Sn2Te5 (space group C2/m) | r²SCAN+rVV10 | avg. Bader charge (Sn): 0.60 e | avg. Bader charge (Te): -0.24 e
La5Pd2Bi (space group No. 140) | r²SCAN | avg. Bader charge (La): 1.09 e | avg. Bader charge (Pd): -1.83 e | avg. Bader charge (Bi): -1.78 e
Rh2AgSi (space group No. 123) | r²SCAN | avg. Bader charge (Rh): -0.60 e | avg. Bader charge (Ag): 0.03 e | avg. Bader charge (Si): 1.18 e
LaPN2 (space group No. 15) | r²SCAN | avg. Bader charge (La): 2.07 e | avg. Bader charge (P): 1.83 e | avg. Bader charge (N): -1.95 e
NdHo3S6 (space group No. 11) | r²SCAN | avg. Bader charge (Nd): 1.97 e | avg. Bader charge (Ho): 1.98 e | avg. Bader charge (S): -1.32 e
InGa2AlSe6 (space group No. 15) | r²SCAN+rVV10 | avg. Bader charge (In): 1.28 e | avg. Bader charge (Ga): 1.11 e | avg. Bader charge (Al): 2.20 e | avg. Bader charge (Se): -0.95 e
Ti4MoCo5 (space group No. 123) | r²SCAN | avg. Bader charge (Ti): 1.33 e | avg. Bader charge (Mo): 0.28 e | avg. Bader charge (Co): -1.12 e
CdMnPa2O8 (space group C2) | r²SCAN | avg. Bader charge (Cd): 1.38 e | avg. Bader charge (Mn): 1.97 e | avg. Bader charge (Pa): 3.01 e | avg. Bader charge (O): -1.17 e
ScB12C2 (space group No. 74) | r²SCAN | avg. Bader charge (Sc): 1.60 e | avg. Bader charge (B): 0.16 e | avg. Bader charge (C): -1.75 e
(H3O)Cl·5H2O (space group Pbcm) | r²SCAN+rVV10 | avg. Bader charge (O): -1.25 e | avg. Bader charge (H): 0.63 e | avg. Bader charge (Cl): -0.75 e
RbCr3F9 (space group No. 191) | r²SCAN+U | avg. Bader charge (Rb): 0.94 e | avg. Bader charge (Cr): 1.95 e | avg. Bader charge (F): -0.76 e
Ca3La2UP6 (space group No. 12) | r²SCAN+rVV10 | avg. Bader charge (Ca): 1.45 e | avg. Bader charge (La): 1.70 e | avg. Bader charge (U): 1.84 e | avg. Bader charge (P): -1.60 e